Task: estimate the r²SCAN result for Y5Mg4Hf (P4/mmm).
Answer: incompressibility 47 GPa

Q: What does r²SCAN give for Sr7Hf(BO3)6 (R-3, no. 148)?
A: The incompressibility is 43 GPa.

Q: What does r²SCAN give for Ra3Co(CN)3 (P6_3/m, no. 176)?
A: The incompressibility is 50 GPa.

Task: estimate the r²SCAN result for alpha-thorium disilicide.
Answer: incompressibility 111 GPa

Task: estimate the r²SCAN result for BaSr2RuO6 (P21/c).
Answer: incompressibility 96 GPa

Q: What does r²SCAN give for Sc4RuPt3 (I4/mmm, no. 139)?
A: The incompressibility is 152 GPa.

Q: What does r2SCAN+rVV10 give for ZnAl2Se2S2 (C2, no. 5)?
A: The incompressibility is 51 GPa.

Task: estimate the r²SCAN result for Sc3CuGa2 (P-3m1, no. 164).
Answer: incompressibility 89 GPa

Q: What does r²SCAN give for Hf4AuC2N (R-3m)?
A: The incompressibility is 209 GPa.

Q: What does PET-OMAD-S (machine-learned potential) give for Hg8Se5Te3 (P3m1, no. 156)?
A: The incompressibility is 45 GPa.

Task: estimate the r2SCAN+rVV10 result for C7H6ClNO4S (P-1, no. 2).
Answer: incompressibility 17 GPa

Task: estimate the r²SCAN result for Ba2RuNbO6 (Pm-3m, no. 221).
Answer: incompressibility 178 GPa

Q: What does r²SCAN give for SrMg6Zn3 (P21/m)?
A: The incompressibility is 41 GPa.

Q: What does r²SCAN give for LiCo2Ge (Fm-3m, no. 225)?
A: The incompressibility is 131 GPa.

Task: estimate the GGA-PBEsol result for YPS (Pcca, no. 54).
Answer: incompressibility 121 GPa
Experiment gives Y2Si2O7 (γ, P21/c) a bulk modulus of 112 GPa (ceramic).

Q: What does r²SCAN give for CaLa3Zn4 (P4/mmm, no. 123)?
A: The incompressibility is 46 GPa.

Q: What does MACE-MPA-0 (machine-learned potential) give for MgLuAlO4 (Imma, no. 74)?
A: The incompressibility is 152 GPa.

Q: What does r²SCAN give for W3Al (Pm-3n, no. 223)?
A: The incompressibility is 268 GPa.

Q: What does r²SCAN give for SmMn2Si2 (I4/mmm, no. 139)?
A: The incompressibility is 94 GPa.

Task: estimate the LDA result for Al2SnTe (I-42d, no. 122).
Answer: incompressibility 48 GPa

Q: What does r2SCAN+D3(BJ) give for Te2SbAsCl2 (Cm, no. 8) (on the lattice of Te2BiAsCl2)?
A: The incompressibility is 17 GPa.

Q: What does GGA-PBEsol give for LaTiZnGe2 (I-4m2)?
A: The incompressibility is 91 GPa.

Task: estimate the r²SCAN result for Sr7V4Te12O41 (P-1, no. 2).
Answer: incompressibility 40 GPa

Q: What does r2SCAN+rVV10 give for rhodium(V) fluoride (C2/c, no. 15)?
A: The incompressibility is 27 GPa.

Q: What does revTPSS give for 1T-titanium(IV) selenide (P-3m1, no. 164)?
A: The incompressibility is 27 GPa.

Task: estimate the GGA-PBEsol result for TiTaSb (I4/mmm, no. 139).
Answer: incompressibility 139 GPa

Task: estimate the r²SCAN result for Nd3Cu4Sn4 (Immm, no. 71).
Answer: incompressibility 84 GPa

Q: What does r²SCAN give for Ba4Ag2Ga (R-3m, no. 166)?
A: The incompressibility is 20 GPa.

Task: estimate the r²SCAN result for Y2Pd5Ga5 (Pmmm, no. 47).
Answer: incompressibility 125 GPa

Task: estimate the r²SCAN result for thallium iodate (R3m, no. 160).
Answer: incompressibility 27 GPa

Task: estimate the r²SCAN result for Lu2ReC2 (Pnma, no. 62).
Answer: incompressibility 141 GPa

Q: What does r²SCAN give for Ag5BiSe5 (C2/m)?
A: The incompressibility is 46 GPa.